Simulation summary

TASK run on SnCaRb2F6 (R-3) finished: theoretical offset of the lowest direct gap above the band gap from the TASK meta-GGA = 0.00 eV